DFT results

* NaBeAs [P63/mmc]: DFT (r2SCAN) conduction-band effective mass parallel to the ab plane 0.55 m0, effective electron mass in the c direction 0.61 m0
* PdSrP2O7 [Imma]: DFT (r2SCAN) electron mass parallel to the a-axis 3.3 m0, effective electron mass in the c direction 4.3 m0
* Co2KRbCl8 [P-1]: r²SCAN+U+rVV10 me* at 8° from c 18 m0, me* at 8° from b 40 m0
* AuTlPSe2S [C2/m]: r²SCAN+rVV10 electron effective mass me* along the b direction 0.21 m0, electron effective mass in a direction tilted 11 degrees from the perpendicular to the ab plane 0.40 m0, electron effective mass me* at 11° from a 0.50 m0
* SnGeS2 [Pmn21]: r²SCAN+rVV10 effective electron mass in the c direction 0.30 m0, electron mass parallel to the a-axis 0.43 m0, electron effective mass me* along the b direction 0.56 m0
* ZnGe2Cl6 [C2/c]: r²SCAN+rVV10 me* at 2° from c 0.34 m0, effective electron mass at 2° to the a* axis 2.6 m0, electron effective mass me* along the b direction 5.2 m0
* Hf2Mg2SrO7 [I4/mmm]: DFT (r2SCAN) conduction-band effective mass parallel to the ab plane 0.40 m0, effective electron mass in the c direction 5.5 m0
* LiCmTe2 [R-3m]: r²SCAN+rVV10 conduction-band effective mass parallel to the ab plane 0.39 m0, effective electron mass in the c direction 0.55 m0
* RaIn2Te4 [I422]: r²SCAN+rVV10 conduction-band effective mass parallel to the ab plane 0.28 m0, effective electron mass in the c direction 0.25 m0
* CsK2BO3 [Pmmn]: DFT (r2SCAN) electron effective mass me* along the b direction 0.40 m0, effective electron mass in the c direction 0.51 m0, electron mass parallel to the a-axis 0.54 m0
* Cu5SnO10B2 [P2_1/c]: DFT (r2SCAN) me* at 5° from c 1.1 m0, effective electron mass at 5° to the a* axis 2.8 m0, electron effective mass me* along the b direction 3.6 m0
* SrRb2P4O12 [I-4]: DFT (r2SCAN) conduction-band effective mass parallel to the ab plane 0.52 m0, effective electron mass in the c direction 0.55 m0
* Sb2TeSe2 [R3m]: r²SCAN+rVV10 conduction-band effective mass parallel to the ab plane 0.34 m0, effective electron mass in the c direction 0.50 m0
* Na2MgGeS4 [I-4]: DFT (r2SCAN) conduction-band effective mass parallel to the ab plane 1.3 m0, effective electron mass in the c direction 0.78 m0
* AcCr3B4O12 [R32]: r²SCAN+U conduction-band effective mass parallel to the ab plane 4.0 m0, effective electron mass in the c direction 16 m0
* Hg2TeO3 [Pma2]: r²SCAN+rVV10 electron effective mass me* along the b direction 0.55 m0, effective electron mass in the c direction 0.55 m0, electron mass parallel to the a-axis 0.92 m0